crystal, symmetry, method, remark, result
La4PdO7, C2/m, PET-OMAD-S (machine-learned potential), -, volume of the conventional unit cell (Z = 2) 367.5 Å³
AuSnP2, C2/m, r2SCAN, -, volume of the conventional unit cell 167.4 Å³; number of formula units Z 2
MoPtNi₂, #139, PBEsol, -, volume of the conventional unit cell (8 atoms) 101.6 Å³
Zn₄Te₃O, #215, PET-OMAD-S (machine-learned potential), -, volume of the conventional unit cell 184.2 Å³; number of formula units Z 1
KVCl6, I-4, r2SCAN+rVV10, -, volume of the conventional unit cell (16 atoms) 424.5 Å³
SrAg2As2, P4/nmm, PET-OMat-S (machine-learned potential), -, volume of the conventional unit cell 227.4 Å³; number of atoms in the cell 10; volume per atom 22.74 Å³
Ti₆IrSb, #200, HISS, -, volume of the conventional unit cell 130.7 Å³; number of formula units Z 1
Nb₂Cr₃Fe, #166, r2SCAN, doubtful, "volume of the conventional unit cell (hexagonal axes, 18 atoms) 245.8 Å³"
La₂AgCd₃, #187, r2SCAN, -, volume of the conventional unit cell (Z = 1) 156.4 Å³; volume per atom 26.06 Å³
PdNiGeSi, #31, PBE, -, volume of the conventional unit cell (Z = 2) 115.7 Å³; volume per atom 14.47 Å³
ordered ZrNI₀.₅Br₀.₅, #40, r2SCAN+rVV10, -, volume of the conventional unit cell 573.6 Å³; number of atoms in the cell 24
ZnYGaSn, #47, r2SCAN, -, volume of the conventional unit cell 83.38 Å³; number of atoms in the cell 4; volume per atom 20.84 Å³
Li₃CaCu₂, #191, r2SCAN, -, volume of the conventional unit cell 107.4 Å³; number of formula units Z 1
MoZn, #139, HSE06, -, volume of the conventional unit cell (Z = 8) 238.8 Å³
V₅Pb, #65, r2SCAN, -, volume of the conventional unit cell (Z = 2) 178.1 Å³
In₂AsP, #115, r2SCAN+rVV10, -, volume of the conventional unit cell 107.1 Å³; number of formula units Z 1
Ge₅Sn, #119, PET-OMAD-S (machine-learned potential), -, volume of the conventional unit cell 296.0 Å³; number of formula units Z 2
lanthanum indate (LaInO₃), #194, r2SCAN+D3(BJ), -, volume of the conventional unit cell 155.8 Å³; number of formula units Z 2
AgSi2, I4/mcm, r2SCAN, -, volume of the conventional unit cell (Z = 4) 204.7 Å³
LiGeBO₄, #82, r2SCAN, -, volume of the conventional unit cell (14 atoms) 139.7 Å³
Zr₂V₃Ni, #166, r2SCAN, -, "volume of the conventional unit cell (hexagonal axes, 18 atoms) 286.7 Å³; volume per atom 15.93 Å³"
Chevrel-phase TlMo₆S₈, -, r2SCAN, -, volume of the conventional unit cell (hexagonal axes) 887.4 Å³; number of formula units Z 3
KNaAsH, #156, PBEsol, -, volume of the conventional unit cell (Z = 1) 95.62 Å³
wurtzite cadmium oxide, -, HSE06, -, volume of the conventional unit cell 65.99 Å³; number of atoms in the cell 4
Au₂ZnAl₂, #59, r2SCAN, -, volume of the conventional unit cell 172.0 Å³; number of formula units Z 2; volume per atom 17.20 Å³
RaSiAs₂, #122, r2SCAN+rVV10, -, volume of the conventional unit cell (16 atoms) 447.0 Å³
Rh₇Au, #225, LDA, -, volume of the conventional unit cell (32 atoms) 438.0 Å³; volume per atom 13.69 Å³
Ca₂La₂Al₃GaSi₄, #8, r2SCAN, -, volume of the conventional unit cell 542.5 Å³; number of formula units Z 2
LiLuTe₂, #166, PBEsol, -, volume of the conventional unit cell (hexagonal axes) 318.5 Å³; number of formula units Z 3; volume per atom 26.55 Å³
Na₄TaSb₃O₁₂, #2, SevenNet-0 (machine-learned potential), -, volume of the conventional unit cell 237.5 Å³; number of atoms in the cell 20
zirconium germanate (ZrGeO₄), #166, PBEsol, -, "volume of the conventional unit cell (hexagonal axes, Z = 6) 920.6 Å³"
tetragonal PbTiO3, P4mm, PBE, doubtful: it relaxed to a cell whose proportions differ from the given one's by over 8%, volume of the conventional unit cell (5 atoms) 68.44 Å³